Simulation summary

When triclinic C10H10F3NO7 (P-1, No. 2) is calculated with r2SCAN+rVV10 shifted to the HSE06 gap, the refractive index at long wavelengths is 1.58, the electronic permittivity is 2.51, the refractive index at 589 nm is 1.60, the birefringence at long wavelengths is 0.098, the birefringence at 589 nm is 0.103 and the Abbe number is 60.

We ran r2SCAN+rVV10 shifted to the HSE06 gap on triclinic C17H22O5S (P1, No. 1) and found that its refractive index at long wavelengths is 1.70, its electronic permittivity is 2.89, its refractive index at 589 nm is 1.73, its birefringence at long wavelengths is 0.178, its birefringence at 589 nm is 0.203 and its Abbe number is 32.

When Ag2PdF6 (P42/mnm) is calculated with r2SCAN shifted to the HSE06 gap, the refractive index at long wavelengths is 2.41, the electronic permittivity is 5.81, the refractive index at 589 nm is 3.76, the birefringence at long wavelengths is 0.237, the birefringence at 589 nm is 0.955 and the onset of direct absorption at 1 per μm is 2.16 eV.

We ran r2SCAN+rVV10 shifted to the HSE06 gap on monoclinic Ga2Te3 (P21/c, No. 14) and found that its refractive index at long wavelengths is 2.93, its electronic permittivity is 8.56, its refractive index at 589 nm is 3.50, its birefringence at long wavelengths is 0.205, its birefringence at 589 nm is 0.507 and its onset of direct absorption at 1 per μm is 1.85 eV.